Simulation summary

With r²SCAN, we obtain for IrO6PdSb (space group P-31c) a net spin moment of 0.0 Bohr magnetons per atom.
With r2SCAN+rVV10, we obtain for CaCe2Te4 (space group I-42d) an average Bader volume of Ca of 14.8 Å3, an average Bader volume of Ce of 22.2 Å3 and an average Bader volume of Te of 40.1 Å3.
With r²SCAN, we obtain for Al3Au4Cu4 (space group I4/mmm) a bare Drude plasma energy of 6.57 eV, a minimum unscreened plasma energy over polarizations of 4.43 eV, a lowest plasmon frequency of 12.82 eV, a −ε′/ε″ (633 nm) of 1.4, an αs (opaque sample) of 27 % and a visible transmittance T_vis at a film thickness of 10 nm of 33 %.
With r²SCAN, we obtain for CaSc2Au4In (space group R-3m) an imaginary part of the interband dielectric function at 0.5 eV of 82, an imaginary part of the interband dielectric function at 0.75 eV of 79, an imaginary part of the interband dielectric function at 1 eV of 51, an imaginary part of the interband dielectric function at 1.25 eV of 31, an imaginary part of the interband dielectric function at 1.5 eV of 20 and an imaginary part of the interband dielectric function at 2 eV of 15.
With GGA-PBEsol, we obtain for Ta2NbRu3Ni3Cu3 (space group P-1) a density of states within about 0.4 eV of the Fermi energy of 0.372 states/eV per atom, a GH of 108.7 GPa, an isotropic Young's modulus in the Voigt–Reuss–Hill (VRH) scheme of 283.8 GPa, a max. Γ phonon freq. (computed cell) of 261.1 cm⁻¹, a formation energy referenced to the Pmmm phases of NbRuNiCu and TaRuNiCu of 0.136 meV per atom and a VRH Poisson's ratio of 0.305.
With PET-MAD-S 1.6 (machine-learned potential), we obtain for Au2SbSn (space group P4/mmm) (uniaxially strained by +0.8% along [110]) a volume of 23 Å³ per atom.
With r2SCAN+U, we obtain for trititanium pentoxide (space group C2/m) a number of electrons in occupied 3d states per Ti atom of 2.1, an occupied Ti 3d band center relative to the valence band maximum of -4.50 eV, a number of electrons in occupied 2p states per O atom of 5.0 and an occupied O 2p band center relative to the valence band maximum of -5.24 eV.
Calculations on LaOPZn (space group R-3m) (under uniaxial strain of -4.5% in the [11-20] direction, other dimensions fixed) with HSE yield a lowest optical-branch frequency at the BZ center (negative for an imaginary mode) of 78.32 cm⁻¹.
Calculations on the (11-2) surface plane of K4(H6TeO6)(P4O12)·2H2O (space group C2/c) (terminated by H (out of H2O3) over O (out of K2HO2), O, H, K2HO (out of K2HO2), KO2P, HO3 (out of H2O3) and P) with r²SCAN yield an occupied surface-state level above the bulk VBM of 0.23 eV and a directionally averaged tensile surface stress of 0.3 N/m.
Calculations on IrO12Rb2U3 (space group R-3m) with r²SCAN yield an EFG tensor eigenvalue Vzz for Rb of 0.26 ×10²¹ V/m², an EFG asymmetry parameter η at the Rb site of 0.37, a Rb quadrupolar coupling magnitude of 0.838 MHz and a highest Rb NQR frequency of 0.429 MHz.
Calculations on KTe2Y (space group P-3m1) with GGA-PBEsol yield a total (electronic + ionic) dielectric constant of 14.
Calculations on Sc6PSe3S2 (space group C2/m) with r²SCAN yield an EFG tensor eigenvalue Vzz for P of -0.12 ×10²¹ V/m², an EFG asymmetry parameter η at the P site of 0.60, an EFG tensor eigenvalue Vzz for S of -0.41 ×10²¹ V/m², an EFG asymmetry parameter η at the S site of 0.07, a S quadrupolar coupling magnitude of 0.692 MHz and a highest S NQR frequency of 0.346 MHz.